| Crystal | Symmetry | Theory | Result |
|---|---|---|---|
| NdAuSb | No. 194 | r²SCAN | crystal density 9.88 g/cm3; formation energy ΔE_cp relative to the most competing phases 1 meV/atom; density of states at the Fermi energy 0.05 per eV per atom |
| TcMn2C | Pnma | r²SCAN | largest atom-resolved magnetic moment 2.88 μ_B; saturation magnetic polarisation J_s 0.00 T; absolute spin polarisation at the Fermi level 0.0 %; energetic preference for ferromagnetism over the lowest-lying alternative ordering -183 meV per magnetic atom |
| Ca5Ti2Sb6 | Pbam | r²SCAN | electronic part of the relative permittivity (ε_el) 11.96; lowest optical phonon frequency at Γ 42 cm⁻¹; maximum phonon frequency ω_max at Γ (with NAC) 289 cm⁻¹ |
| FeSn(BO3)2 | R-3 | r2SCAN+U | largest atom-resolved magnetic moment 3.52 μ_B; saturation magnetic polarisation J_s 0.00 T; energetic preference for ferromagnetism over the lowest-lying alternative ordering -1 meV per magnetic atom |